First-principles data

r2SCAN+U predicts that KCeIn2Br6 in R3 has a net magnetic moment μ of 0.1 μB per atom.
r²SCAN predicts that Ba6IrAu3 in P2_1/c has a plasma energy of 1.44 eV, a vF,rms of 2.38 ×10⁵ m/s, a min. plasma freq. of 1.12 eV and a maximum plasma energy ħω_p of 1.77 eV.
r²SCAN gives MgNiIr4Ga2 in P4/mmm a Ni 3d PDOS per atom integrated over occupied states of 8.6, an occupied Ni 3d band centre relative to EF of -2.68 eV, an Ir 5d PDOS per atom integrated over occupied states of 8.2, an occupied Ir 5d band centre relative to EF of -3.03 eV, a Ga 4s PDOS per atom integrated over occupied states of 1.2 and an occupied Ga 4s band centre relative to EF of -7.93 eV.
r2SCAN+rVV10 gives Zr5GeSb3 in P6_3/mcm a theoretical VBM–CBM gap of 0.0 eV.
r²SCAN gives Pd15InBi4 in P4/mmm a Bi 6s PDOS per atom integrated over occupied states of 1.7, an occupied Bi 6s band centre relative to EF of -11.54 eV, a Bi 6p PDOS per atom integrated over occupied states of 2.9 and an occupied Bi 6p band centre relative to EF of -4.77 eV.
When InP (F-43m) is measured, the formation enthalpy is -0.46 eV/atom (298 K). mBEEF predicts that InP (remark: doubtful: it includes the strain energy of another functional's geometry) has an E_f of -0.3 eV/atom.
HSE06 gives CoO2 in C2/m a high-frequency relative permittivity of 8.23, an index of refraction (n) of 2.87, a double refraction of 1.484, a sub-bandgap reflectance of 0.233 and an electronic contribution to the polarizability of 5.02 Å³ per formula unit.
r2SCAN+rVV10 with HSE06 band edges gives the barium hexafluorogermanate (01-12) (R-3m)/rhodium trifluoride (10-14) (R-3c) heterointerface a barrier height for holes going from BaGeF6 to RhF3 of -2.95 eV and a barrier height for electrons going from RhF3 to BaGeF6 of 2.40 eV.
r2SCAN+rVV10 with HSE06 band edges predicts that the Sc4C3(110) (I-43d)/lithium zinc phosphide (110) (F-43m) heterointerface has a barrier height for holes going from Sc4C3 to LiZnP of 1.36 eV and a barrier height for electrons going from LiZnP to Sc4C3 of 0.48 eV.
r2SCAN+U predicts that BaAc3Fe4O12 in Amm2 has a minimum Fe–O interatomic distance of 1.97 angstrom, a minimum Ac–O interatomic distance of 2.69 angstrom and a minimum Ba–O interatomic distance of 2.76 angstrom.
r²SCAN gives BaCaPd2Ga2 in P-3m1 a Ba 5p PDOS per atom integrated over occupied states of 6.0, an occupied Ba 5p band centre relative to EF of -13.83 eV, a Pd 4d PDOS per atom integrated over occupied states of 9.4, an occupied Pd 4d band centre relative to EF of -3.11 eV, a Ga 4s PDOS per atom integrated over occupied states of 1.5 and an occupied Ga 4s band centre relative to EF of -6.21 eV.
r²SCAN gives Ga2AlAsTe3 in Cm an E_f of -0.4 eV/atom.
r²SCAN predicts that ST12 Ge has a powder d_eff of 0.00 pm/V and a largest nonlinear optical coefficient d with fundamental and second harmonic polarised in the same direction of 0.00 pm/V.
r2SCAN+rVV10 predicts that tungsten mononitride (0001) (P-6m2)/niobium phosphide (001) (I4_1md) has a shortest distance across the interface of 2.68 angstrom and a contact potential across the interface of 1.14 eV.
r²SCAN gives HfTaC2 in R-3m an rms Fermi velocity of 8.30 10⁵ m/s, a plasma frequency for light polarized along a of 6.30 eV, a plasma frequency along the b axis of 6.30 eV and a plasma frequency for light polarized along c of 6.67 eV.
r2SCAN+U predicts that a (0001)-oriented SrMnSeO6 surface in P312 (terminated by half a layer of Sr, with 3 O beneath) has a theoretical electronic band gap of the surface of 2.70 eV.